DFT results

1. PbB4O7 [#31], vacant B site, crystallographic site 4b, atomic coordinates (0.25, 0.82, 0.97): r2SCAN with HSE06 band edges (remark: further charges may be stable) zero phonon line (electron capture at charge -2) 3.93 eV, relaxation energy (electron capture at charge -2) 1.17 eV, mean phonon energy (electron capture at charge -2) 80 meV, lower bound on the Huang Rhys factor (electron capture at charge -2) 14.7, classical barrier to nonradiative capture (electron capture at charge -2) 1.61 eV, emission peak if radiative (electron capture at charge -2) 2.75 eV
2. Bi2Sn2Cu3Au [#156], (11-20) surface, 8.6 Å slab: r2SCAN meta-GGA surface energy 0.67 J/m2
3. Ag3IrBr7 [Cm]: r2SCAN+rVV10 volume 28.0 Å³/atom
4. Ni3La4Sb8 [#121]: r2SCAN+rVV10 permittivity at 633 nm (ε1) 0.83, permittivity at 633 nm (ε2) 9.8
5. DyMoB4 [Pbam]: HSE06 hybrid DFT undoped conductivity over relaxation time (300 K) 0.00033 ×10¹⁸ per Ω m s, undoped conductivity over relaxation time (600 K) 0.13 ×10¹⁸ per Ω m s, undoped conductivity over relaxation time (900 K) 1.1 ×10¹⁸ per Ω m s
6. NaH2N [#59]: DD-RSH-CAM calculated band gap 5.58 eV
7. Cu6La2Ba4O13 [#69], neutral vacant O site, under O-rich growth conditions, 4a site at x = 0, y = 0, z = 0: r2SCAN meta-GGA defect formation energy 1.19 eV
8. VGaF5 [#15], (10-2) surface: r2SCAN+U surface energy 0.64 J/m2